Calculated properties

N in place of Si at the interface of SiO2 on Si(111), abrupt model, 0.65×10¹⁴ per cm²
functional: r²SCAN
remark: another sort of site lies lower; includes band bending; an idealized interface; this method failed its lab check
potential step from the dopant (rise of SiO2's bands against Si's): -0.08 eV